formula & space group & functional & result \\
\hline
Ag23InBAs7S32 & Cm & r2SCANh & unit-cell volume (Z = 2) 2845 Å³ \\
NiCu & Pm-3m & SCAN+rVV10 & cell volume 21.33 Å³; number of atoms in the cell 2 \\
ZnP2 & R3m & rev-vdW-DF2 & cell volume (hexagonal axes) 145.2 Å³; number of formula units Z 3 \\
TiW2Ir & P42/mmc & LDA & unit cell volume 120.4 Å³; number of formula units Z 2 \\
ThWB4 & Cmmm & r2SCAN & conventional cell volume (Z = 4) 272.9 Å³; volume per atom 11.37 Å³ \\
Nb2VCN2 & Amm2 & optB86b-vdW & unit cell volume 125.3 Å³; number of formula units Z 2 \\
ordered Hf0.0625Ti0.9375S2 & R-3m & r2SCANh & cell volume V (hexagonal axes) 2866 Å³; number of atoms in the cell 144; volume per atom 19.90 Å³ \\
YVS4 & I41/amd & LDA & unit cell volume 540.4 Å³; number of atoms in the cell 24 \\
Cu5ZnAl2 & I41/amd & r2SCAN & unit cell volume 395.2 Å³; number of atoms in the cell 32 \\
ZnTiSb2 & R3m & PET-OMAD-S (machine-learned potential) & unit cell volume (hexagonal axes, Z = 3) 346.6 Å³ \\
Sc3AgRh2Ge3 & Amm2 & PBEsol & unit cell volume (18 atoms) 299.9 Å³ \\
ordered AlP0.5Sb0.5 & P3m1 & PBE+D3(BJ) & cell volume V 97.39 Å³; number of atoms in the cell 4 \\
AgAsSe & Pnma & SOGGA & cell volume (Z = 4) 293.8 Å³ \\
Nb9Ga4C8 & R-3m & r2SCAN & conventional cell volume (hexagonal axes, Z = 3) 817.1 Å³; volume per atom 12.97 Å³ \\
Ti2BN & Cmcm & PBEsol & cell volume V 158.7 Å³; number of atoms in the cell 16 \\
Ti6Fe5Ir & Immm & r2SCAN & cell volume V (Z = 2) 322.8 Å³ \\